Simulation summary

[HSE06 hybrid DFT] CuCaAs (P63/mmc): calculated min. direct gap = 1.21 eV, calculated E_g (with SOC) = 0.47 eV
[HSE06 hybrid DFT] Ca7Li8Rb2B54F8 (P4mm): calculated min. direct gap = 0.44 eV
[HSE06 hybrid DFT] Sr2GeO4 (P21/c): calculated min. direct gap = 5.52 eV, calculated E_g (with SOC) = 5.52 eV
[HSE06 hybrid DFT] NbRb3F7 (Cm): calculated min. direct gap = 2.19 eV
[r2SCAN+rVV10] Sn2HgAg2Br6 (P-1): calculated min. direct gap = 1.72 eV, calculated E_g (with SOC) = 1.54 eV
[HSE06 hybrid DFT] Hg2SbF5 (P1): calculated min. direct gap = 3.15 eV, calculated E_g (with SOC) = 3.14 eV, calculated lowest direct energy gap with spin–orbit effects = 3.19 eV
[r2SCAN meta-GGA] SnRbPO4 (P21/m): calculated min. direct gap = 4.12 eV, calculated E_g (with SOC) = 3.86 eV
[HSE06 hybrid DFT] Ca3Ni2O7 (Cmc21): calculated min. direct gap = 0.40 eV
[HSE06 hybrid DFT] thortveitite-type Sc2Ge2O7 (C2/m): calculated min. direct gap = 6.32 eV
[HSE06 hybrid DFT] La2CuRhO6 (P21/c): calculated min. direct gap = 0.91 eV
[HSE06 hybrid DFT] CdAg2GeTe4 (I-4): calculated min. direct gap = 0.82 eV, calculated E_g (with SOC) = 0.57 eV, calculated lowest direct energy gap with spin–orbit effects = 0.57 eV
[HSE06 hybrid DFT] PuDyNa2O6 (R3) (remark: 4f levels left out): calculated min. direct gap = 3.33 eV
[HSE06 hybrid DFT] FeCaF5 (C2/c): calculated min. direct gap = 4.98 eV
[r2SCAN+rVV10] TaF5 (Pnma): calculated min. direct gap = 6.54 eV, calculated E_g (with SOC) = 6.49 eV
[HSE06 hybrid DFT] LiNaGe4O9 (Pca21): calculated min. direct gap = 4.80 eV, calculated E_g (with SOC) = 4.80 eV
[HSE06 hybrid DFT] BaCH4 (Pnma): calculated min. direct gap = 3.69 eV
[r2SCAN+U+rVV10] VLiCs2I6 (C2/m): calculated min. direct gap = 0.97 eV, calculated E_g (with SOC) = 0.89 eV
[HSE06 hybrid DFT] Eu2CaAsCl3 (P4/mmm): calculated min. direct gap = 0.88 eV
[HSE06 hybrid DFT] CuBa2O2I2 (I4/mmm): calculated min. direct gap = 1.95 eV
[HSE06 hybrid DFT] ZnCs2Te2 (Ibam): calculated min. direct gap = 2.98 eV, calculated E_g (with SOC) = 2.70 eV
[HSE06 hybrid DFT] SnSr2BaO5 (Immm): calculated min. direct gap = 4.40 eV, calculated E_g (with SOC) = 4.32 eV, calculated lowest direct energy gap with spin–orbit effects = 4.41 eV
[HSE06 hybrid DFT] Rb2CaVF6 (Fm-3m): calculated min. direct gap = 3.57 eV
[HSEsol] UKS3 (Pnma): calculated min. direct gap = 1.82 eV, calculated E_g (with SOC) = 1.45 eV, ρ = 4.73 g/cm³, decomposition energy (negative if stable) = 57 meV atom⁻¹
[HSE06 hybrid DFT] MoTl3Li2F9 (P-3m1): calculated min. direct gap = 2.27 eV